First-principles data

crystal; symmetry; system; experiment; theory; result
GaNbO₄; Pnc2, #30; -; -; r²SCAN+rVV10; theoretical direct gap Eg,dir 3.709 eV
HfZrSnS6; P312; -; -; HSE12s; theoretical direct gap Eg,dir 1.729 eV
YAuOS; Cmme, #67; biaxial ε∥ = +2%, (001) plane; -; hybrid DFT (HSE06); "theoretical direct gap Eg,dir 1.290 eV; hole effective mass mh* harmonically averaged over directions 0.332 m₀; strain energy 6.487 meV/atom; avg. in-plane stress (+ = tension) 2.926 GPa"
Sr₂Ca₂Bi₂S; I4/mmm, #139; -; -; hybrid DFT (HSE06); theoretical direct gap Eg,dir 1.191 eV
Mg₂SiO₄; P3̄m1, #164; biaxial ε∥ = +1.5%, (0001) plane; unstrained Mg2SiO4 (forsterite, Pnma): band gap = 8.7 eV (300 K, normal-incidence specular reflectance); evGW0@r²SCAN; theoretical direct gap Eg,dir 7.908 eV
CaPbCl₄; C2/m, #12; -; -; hybrid DFT (HSE06); theoretical direct gap Eg,dir 4.636 eV
Rb₂HfIBr₅; I4mm, #107; -; -; hybrid DFT (HSE06); theoretical direct gap Eg,dir 3.793 eV
Sc₃Ga₃WO₁₂; R3, #146; -; -; hybrid DFT (HSE06); theoretical direct gap Eg,dir 4.975 eV